With r2SCAN with HSE06 band edges, we obtain for the V$_\text{Ge}$ defect in orthorhombic zinc germanium nitride (Pna2$_1$, #33) (at the chemical potentials of the host's decomposition phases) (remark: further charges may be stable) a formation energy at the VBM for charge state +4 of 3.08 eV, a formation energy at the VBM for charge state +3 of 3.51 eV, a formation energy at the VBM for charge state +2 of 4.08 eV, a formation energy at the VBM for charge state +1 of 5.31 eV, a formation energy at the VBM for charge state 0 of 7.00 eV and a formation energy at the VBM for charge state -1 of 9.56 eV.
With r2SCAN+rVV10, we obtain for Ba$_3$AlS$_4$Br (Pnma, #62) a per-atom electron population of the occupied Ba(5p) states of 6.0, an occupied Ba 5p band centre relative to the VBM of -11.99 eV, a per-atom electron population of the occupied Al(3p) states of 1.8, a per-atom electron population of the occupied S(3p) states of 5.2, an occupied S 3p band centre relative to the VBM of -1.36 eV and a per-atom electron population of the occupied Br(4p) states of 5.8.
Calculations on VPt$_{12}$Zn$_3$ (P4/mmm, #123) with r²SCAN yield a B$_0$ of 241 GPa.
With HSE, we obtain for BaAs$_2$S$_4$ (P2$_1$/c, #14) a theoretical VBM–CBM gap of 2.17 eV.
With dielectric-dependent PBE0, we obtain for an a-Al$_{0.6}$Zr$_{0.4}$O$_{1.7}$/GaN gate stack (remark: a learned potential made the glass) a theoretical electronic band gap of the insulating layer of 6.64 eV.
With r2SCAN+U+rVV10, we obtain for CsCrGe$_2$Cl$_8$ (P$\bar{3}$, #147) a valence-band effective DOS at 300 K of 1.8e+20 cm⁻³, a separation of the two highest valence bands in the VBM spin channel of 0.17 eV and a ΔE to VB top of opposite spin of 0.14 eV.
With SG4, we obtain for CaMgS2 (Cmcm) a static relative permittivity of 20.2.
Calculations on Cs2CeBi2Se6 (C2/m) with r2SCAN+rVV10 yield a principal EFG component V$_{zz}$ at the Cs site of -10.8 ×10²¹ V/m², an EFG asymmetry parameter η at the Cs site of 0.14, a magnitude of e²qQ/h at the Cs site of 0.892 MHz, a highest Cs NQR frequency of 0.191 MHz, a principal EFG component V$_{zz}$ at the Ce site of 4.38 ×10²¹ V/m² and an EFG asymmetry parameter η at the Ce site of 0.19.
With r²SCAN, we obtain for ScTi2Ni2 (P4/mbm) a ΔE$_f$ of -0.27 eV/atom.
With r2SCAN+rVV10, we obtain for C$_4$H$_6$O$_4$Zn (P2$_1$/c, #14) a G-modulus of 5.9 GPa, an elastic modulus of 15.0 GPa, a Poisson's ratio of 0.28, a density of 2.05 g/cm³, a bulk modulus under hydrostatic loading of 9.8 GPa and a universal anisotropy index A^U of 2.8.
With r²SCAN, we obtain for Y$_8$CP$_3$Se$_3$ (R$\bar{3}$m, #166) an interband ε$_2$ at 3 eV of 6.4 and an interband ε$_2$ at 5 eV of 6.6.
With PET-OMat-S (machine-learned potential), we obtain for InGaAl4P2As4 (No. 8) a softest optical mode frequency at q = 0 (negative if unstable) of 62.78 1/cm.